r2SCAN predicts that Rb2H7P3O9 (space group No. 2) has a ΔHf of -1.6 eV per atom.

vdW-DF-cx gives LuGe3O6H3 (space group No. 160) (remark: doubtful: it includes the strain energy of another functional's geometry) a ΔHf of -1.4 eV per atom.